DFT results

* AuAsOS (space group P21), O vacancy, site 2a at 0.08 -0.08 0.47: r2SCAN with HSE06 band edges (remark: further charges may be stable) transition level above valence band (+2/+1) 0.30 eV, transition level below conduction band (+2/+1) 2.57 eV, transition level above valence band (+1/0) 0.64 eV, transition level below conduction band (+1/0) 2.22 eV
* Ce2NpN2Se2 (space group C2/m): DFT (r2SCAN) mean Bader basin volume (Ce) 20.4 Å³, mean Bader basin volume (Np) 18.8 Å³, mean Bader basin volume (N) 14.7 Å³, mean Bader basin volume (Se) 32.0 Å³
* NiCoZr (space group #74): DFT (r2SCAN) (remark: metallic, and in good metals electrons carry most of the heat) bulk over shear modulus 2.34, longitudinal sound speed 5.57 km/s, transverse sound speed 2.91 km/s, mean sound speed 3.25 km/s, Debye temperature 403 K, minimum lattice thermal conductivity 1.1 W/(m K)
* Sc/Ga₂AsP(001) contact: r2SCAN with HSE06 band edges (remark: this method failed a lab check: a barrier's change between two contacts on one III–V crystal; this method failed a lab check: a barrier's change between two nitrides or other such compounds on Si or Ge) electron barrier 0.49 eV, hole barrier 1.31 eV
* Ga₂AuPtLa (space group #129): DFT (r2SCAN) interband ε2 (0.5 eV) 99, interband ε2 (0.75 eV) 64, interband ε2 (1 eV) 36, interband ε2 (1.25 eV) 24, interband ε2 (1.5 eV) 17, interband ε2 (2 eV) 17
* Zr₂N₂Se (space group #194), N monovacancy (V_N): r2SCAN with HSE06 band edges (remark: further charges may be stable) unpaired electrons (charge +3) 0.00, unpaired electrons (charge +2) 1, unpaired electrons (charge +1) 0.00
* actinium sesquioxide (space group #167): hybrid DFT (HSE06) calculated band gap 4.34 eV
* C₁₅H₁₂BrNO (space group #4): r2SCAN+rVV10 elastic constant (C46) -1.0 GPa